{"compound": "Si18BC16N", "space_group": "Pm, monoclinic", "method": "DFT-r2SCAN", "net magnetic moment [μB per formula unit]": 0.00}
{"compound": "Co2Ru4Ni6Cu3", "space_group": "C2/m", "method": "DFT-r2SCAN", "remark": "another spin order may be lower", "net magnetic moment [μB per formula unit]": 7.02}
{"compound": "Re-Rh-Pt compound ReRh2Pt2", "space_group": "I4/mmm, tetragonal", "method": "DFT-r2SCAN", "net magnetic moment [μB per formula unit]": 0.00}
{"compound": "manganese silicide (MnSi2)", "space_group": "I4/mmm, tetragonal", "method": "DFT-r2SCAN", "net magnetic moment [μB per formula unit]": 0.00}